According to DFT-r2SCAN, KTlO$_{2}$ (space group R$\bar{3}$m) has a formation energy of -1.2 eV/atom.
According to r2SCAN+D3(BJ), Ba$_{4}$TeS$_{3}$ (space group Pm$\bar{3}$m) has a formation energy of -2.3 eV/atom.
According to optB88-vdW, SrAlSi (space group P$\bar{6}$m2) has a formation energy of -0.5 eV/atom.
At the r2SCAN+rVV10 level, KAlF$_{4}$ (space group Cmcm) shows a formation energy of -3.7 eV/atom.
According to r2SCAN+rVV10, Rb$_{2}$MgTe$_{2}$ (space group Ibam) has a formation energy of -1.2 eV/atom.
At the r2SCAN+D4 level, AsOCl$_{3}$ (space group Pnma) shows a formation energy of -0.8 eV/atom.
According to r2SCAN+rVV10, Li$_{2}$MnZr$_{2}$I$_{12}$ (space group P312) has a formation energy of -1.0 eV/atom.
According to DFT-PBE, Re2P (space group Pnma) has a formation energy of -0.3 eV/atom.
According to optB86b-vdW, Bi$_{2}$AuO$_{4}$I (space group C2/m) has a formation energy of -0.8 eV/atom.
At the DFT-PBEsol level, Y4PtAg3 (space group Im-3m) shows a formation energy of -0.6 eV/atom.
According to r2SCAN+rVV10, LiBeF3 (space group P-421c) has a formation energy of -3.4 eV/atom. Measurements on LiBeF3 (phase not stated) find a formation enthalpy of -394.8 kcal/mol (298 K).
At the DFT-r2SCAN level, CaAuPb (space group F$\bar{4}$3m) shows a formation energy of -0.7 eV/atom.
According to DFT-r2SCAN, CuAu-ordered Ga$_{2}$SbAs (space group P$\bar{4}$m2) has a formation energy of -0.3 eV/atom.
At the r2SCAN+rVV10 level, TiIrGa (space group P6$_{3}$/mmc) shows a formation energy of -0.8 eV/atom.
According to DFT-r2SCAN, Li$_{2}$S$_{2}$ (space group P4$_{2}$/mnm) has a formation energy of -1.1 eV/atom.
According to r2SCAN+rVV10, KFeTeO$_{6}$ (space group P312) has a formation energy of -1.4 eV/atom.
According to DFT-r2SCAN, Ta2O4TeI (space group Cm) has a formation energy of -2.2 eV/atom.
According to DFT-PBE, m-Li$_{2}$ZrO$_{3}$ has a formation energy of -2.7 eV/atom. Measurements on it find a formation enthalpy of -1760.2 kJ/mol (298.15 K).
At the DFT-PBEsol level, Si$_{2}$P$_{2}$O (space group Cmc2$_{1}$) shows a formation energy of -0.8 eV/atom.
According to DFT-r2SCAN, Gd$_{7}$Lu$_{2}$O$_{3}$N$_{7}$ (space group R3m) has a formation energy of -2.3 eV/atom.
At the r2SCAN+rVV10 level, Ra$_{2}$SrBr$_{6}$ (space group I4/mmm) shows a formation energy of -2.4 eV/atom.
At the DFT-PBE level, Y3ZrB8 (space group P6/mmm) shows a formation energy of -0.7 eV/atom.
At the r2SCAN+rVV10 level, Na$_{2}$TlAs$_{5}$S$_{9}$ (space group P1) shows a formation energy of -0.4 eV/atom.
According to DFT-r2SCAN, Li$_{4}$Sn (space group Imma) has a formation energy of -0.3 eV/atom.